DFT results

compound, symmetry, method, result
trigonal CdHgAsCl, P3m1, MACE-MPA-0 (machine-learned potential), cell volume V (4 atoms) 125.8 Å³
cubic Mg4LaY, F-43m, mBEEF, cell volume V (24 atoms) 644.7 Å³
GdOF, R-3m, HSE, cell volume V (hexagonal axes) 250.0 Å³; number of formula units Z 6; volume per atom 13.89 Å³
LaTiSn3, P63/mmc, r²SCAN, cell volume V (10 atoms) 256.1 Å³
monoclinic Li2BaCd2Ge2, C2/m, GGA-PBEsol, cell volume V (Z = 2) 308.6 Å³; volume per atom 22.04 Å³
monoclinic ordered RbI0.6Br0.4, C2/m, r2SCAN+rVV10, cell volume V (20 atoms) 901.4 Å³
orthorhombic calcium sulfate, Cmcm, GGA-PBE, cell volume V 348.5 Å³; number of atoms in the cell 24; volume per atom 14.52 Å³
tetragonal Al4P2AsSb, I-4, LDA, cell volume V 359.4 Å³; number of formula units Z 2
tetragonal Na2Y2Sb2O, I4/mmm, r2SCAN+rVV10, cell volume V (14 atoms) 316.8 Å³
trigonal Pt2Cu, P-3m1, GGA-PBEsol, cell volume V 41.89 Å³; number of atoms in the cell 3
tetragonal YSn3, P4/mmm, HSE, cell volume V (4 atoms) 103.1 Å³
monoclinic Y2Sc2InN5, C2/m, PET-OMat-S (machine-learned potential), cell volume V 262.6 Å³; number of atoms in the cell 20
Y4Ru4Ga, C2/m, r2SCAN+rVV10, cell volume V (18 atoms) 379.5 Å³
rhombohedral HgGa4As4S, R3m, r²SCAN, "cell volume V (hexagonal axes, Z = 3) 698.7 Å³; volume per atom 23.29 Å³"
hexagonal TiReS4, P-6m2, rev-vdW-DF2, cell volume V (Z = 1) 109.3 Å³
tetragonal Mg2AgGaSe4, I-42m, PET-OMat-S (machine-learned potential), cell volume V 421.3 Å³; number of atoms in the cell 16; volume per atom 26.33 Å³